Computed values

We ran r2SCAN meta-GGA on Magnéli phase Ti4O7 and found that its m_spin(Ti) is 0.39 μ_B.